First-principles data

monoclinic C3H5CuIN3S (P21/c)
functional: r2SCAN+rVV10
bandgap pressure coefficient α_P: -45.2 meV/GPa
computed volumetric deformation potential of the energy gap: 0.66 eV
computed a_V (lowest direct gap): 0.66 eV
B: 14.5 GPa

monoclinic ordered Hf0.5Ti0.5V3 (P21/m), (2+2) SL
functional: HISS
DOS within ~0.4 eV of E_F: 0.842 states/eV per atom

cassiterite (tin dioxide), pair made of nitrogen at the oxygen position and antimony at the tin position
functional: PBE0
(0/+) donor level above the valence band: 2.15 eV

tetragonal Y5GeP4 (I4/m)
functional: r2SCAN
absorption cross section per particle volume (C_abs/V) for a small sphere immersed in water, 400 to 700 nm: 16 μm²/μm³
absorption cross section per particle volume (C_abs/V) for a small sphere immersed in water, 700 to 1350 nm: 9.7 μm²/μm³

monoclinic BaTiAs2O8 (C2/m), neutral oxygen vacancy (site 2 of 3), simulation box of 36 atoms
functional: DSH
computed largest energy gap near the Fermi level: 5.631 eV
computed HOMO-LUMO gap: 5.631 eV

K2ZnI4 (P21/m)
functional: r2SCAN+U, scaled to measurement
Mn²⁺ emission energy (r2SCAN+U): 2.27 eV

monoclinic Cu2HfTe3 (C2/m)
functional: r2SCAN
bandgap pressure coefficient α_P: -60.5 meV/GPa
computed volumetric deformation potential of the energy gap: 2.70 eV
computed a_V (lowest direct gap): 2.28 eV
B: 44.7 GPa

cubic Fr2NaMgF6 (Fm-3m)
functional: HSE06
computed single-spin-channel band gap: 9.01 eV

tetragonal K2InGaO4 (I-4)
functional: r2SCAN
Ga–O nearest-neighbor distance: 1.85 Å
In–O nearest-neighbor distance: 2.05 Å
K–O nearest-neighbor distance: 2.65 Å

(001)-oriented tetragonal ordered Ba0.75Sr0.25S surface (P4/mmm), outermost layer BaS, subsurface BaS and SrS, from the bulk band edges
functional: r2SCAN+rVV10
surface ionization potential (IP): 4.60 eV

ilmenite-type zinc metastannate, temperature: 600 K
functional: r2SCAN
force from third-order IFCs as % of that from second-order IFCs at classical thermal displacements: 21
100 × τ_4ph⁻¹/τ_total⁻¹ for heat-carrying modes: 20
coherences' conductivity κ_C as a percentage of total lattice thermal conductivity: 15

Li2BiIO6 (R-3)
functional: r2SCAN
E above hull: 13 meV atom⁻¹
cohesive energy (E_coh): 3.59 eV per atom
density ρ: 6.10 g cm⁻³
formation energy with SOC: -1.148 eV per atom

tetragonal La3YCu2O8 (P4mm)
functional: HSE06
max abs(m) in Cu atomic spheres: 0.66 μB

monoclinic ordered RuI1.5Br1.5 (Pm)
functional: r2SCAN+rVV10
ρλ product along the least favorable axis: 547 ×10⁻¹⁶ Ω m²

rhombohedral BiSbTe3 (R3m), antimony interstitial, growth conditions giving the lowest defect formation energy
functional: r2SCAN+rVV10 with HSE06 band edges
remark: further charges may be stable
formation energy (E_F = E_g/2): 1.30 eV

Rh4Pt2In2B (I4/mmm)
functional: r2SCAN
average partial charge on rhodium by Bader partitioning: -0.24 e
average partial charge on platinum by Bader partitioning: -0.63 e
average partial charge on indium by Bader partitioning: 0.95 e
average partial charge on boron by Bader partitioning: 0.31 e